GGA-PBEsol predicts that SnPbAgLiS₂Se₂ (space group P1) has a volume of the unit cell (8 atoms) of 193.5 Å³ and a volume per atom of 24.19 Å³.
PET-OMat-S+D3(BJ) (machine-learned potential) predicts that In5P4As (space group Imm2) has a unit cell volume of 522.7 Å³ and a number of formula units Z of 2.
r2SCAN meta-GGA gives Be₃MgLiN₃ (space group R3̄m) a unit cell volume (hexagonal axes) of 354.2 Å³ and a number of formula units Z of 6.
HISS predicts that HgCd₂SeTeS (space group C2) has a unit cell volume of 702.0 Å³ and a number of atoms in the cell of 24.
r2SCAN+rVV10 predicts that Ga₂Te₂S (space group Cc) has a unit cell volume of 574.4 Å³, a number of formula units Z of 4 and a volume per atom of 28.72 Å³.
r2SCAN meta-GGA predicts that NaHSe (space group P3₁12) has a unit cell volume (9 atoms) of 197.5 Å³.
HSE06 hybrid DFT gives CoWGe (space group P6₃mc) a unit cell volume of 80.63 Å³ and a number of atoms in the cell of 6.
SevenNet-l3i5 (machine-learned potential) predicts that Ti₃ZrO₈ (space group P4̄m2) has a cell volume V of 150.0 Å³, a number of atoms in the cell of 12 and a volume per atom of 12.50 Å³.
r2SCANh gives RuMg₈Cu₁₆Si₇Se₂₄S₈ (space group Cm) a unit-cell volume (Z = 2) of 2696 Å³.
GGA-PBEsol predicts that NiIr₇ (space group C2/m) has a conventional cell volume (Z = 2) of 219.4 Å³.
r2SCAN+rVV10 predicts that α-SrCN₂ (space group Pnma) has a cell volume of 262.6 Å³ and a number of formula units Z of 4.
HSE06 hybrid DFT predicts that La2CuZnAl6 (space group P4mm) has a volume of the conventional unit cell (10 atoms) of 200.1 Å³ and a volume per atom of 20.01 Å³.
GGA-PBEsol predicts that CdGePSb (space group R3m) has a unit cell volume (hexagonal axes, 12 atoms) of 320.9 Å³.
GGA-PBEsol predicts that ScY₃O₆ (space group R3̄) has a unit-cell volume (hexagonal axes) of 832.4 Å³ and a number of atoms in the cell of 60.
MACE-MPA-0 (machine-learned potential) gives GaCa₃O (space group Pm3̄m) a cell volume of 111.2 Å³, a number of formula units Z of 1 and a volume per atom of 22.23 Å³.
GGA-PBEsol gives CaPbH₄ (space group Pmn2₁) a unit cell volume (Z = 2) of 148.5 Å³ and a volume per atom of 12.37 Å³.
DFT-LDA predicts that Sn₂PbMgSe₄ (space group P2/m) has a volume of the unit cell of 203.8 Å³ and a number of atoms in the cell of 8.
SevenNet-l3i5 (machine-learned potential) gives Al₈Ru₃FeNi₄La₄ (space group I4̄2m) a unit cell volume of 721.1 Å³ and a number of atoms in the cell of 40.
GGA-PBEsol predicts that Al₃Ta (space group Fm3̄m) has a unit cell volume (16 atoms) of 258.2 Å³.
r2SCAN meta-GGA predicts that Au₄Cu₂Ba₃ (space group C2/m) has a cell volume (Z = 2) of 488.9 Å³.
r2SCAN+rVV10 predicts that Np₃MnK₄Te₈ (space group R3̄m) has a cell volume (hexagonal axes, 48 atoms) of 1692 Å³ and a volume per atom of 35.26 Å³.
GGA-PBEsol gives CSi₉ (space group R3m) a conventional cell volume (hexagonal axes) of 542.8 Å³ and a number of atoms in the cell of 30.
PET-OMat-S (machine-learned potential) predicts that Zn3Cd3S4Se2 (space group P1) has a cell volume V (Z = 1) of 290.8 Å³.
r2SCAN+U+rVV10 gives K₂Mo₂O₅(C₂O₄)₂·2H₂O (space group P2₁/c) a unit cell volume (Z = 2) of 673.9 Å³.
r2SCAN meta-GGA gives SnZnCsF₅ (space group P1̄) a cell volume V (Z = 2) of 295.7 Å³.
GGA-PBEsol predicts that ZrN (space group P6₃/mmc) has a conventional cell volume of 46.88 Å³ and a number of atoms in the cell of 4.
GGA-PBEsol predicts that ZnFr₄P₂ (space group R3̄m) has a unit-cell volume (hexagonal axes, 21 atoms) of 896.1 Å³.
r2SCAN+rVV10 predicts that Al₂MgLi₃ (space group I4₁/amd) has a unit-cell volume (Z = 4) of 414.5 Å³ and a volume per atom of 17.27 Å³.
rev-vdW-DF2 predicts that Li2O (space group P-3m1) has a cell volume V (3 atoms) of 32.19 Å³.
GGA-PBE gives Hg₃Se₂Br₂ (space group C2/m) a unit cell volume (Z = 8) of 1803 Å³ and a volume per atom of 32.20 Å³.
GGA-PBE predicts that NaPO₃ (space group R3̄c) has a volume of the unit cell (hexagonal axes, 30 atoms) of 437.7 Å³ and a volume per atom of 14.59 Å³.
r2SCAN+rVV10 gives AgSbTe (space group C2/c) a unit cell volume of 676.3 Å³ and a number of formula units Z of 8.